Simulation summary

RbPtH2Cl8 (P-1) / r2SCAN+rVV10 / volume 24 Å³/atom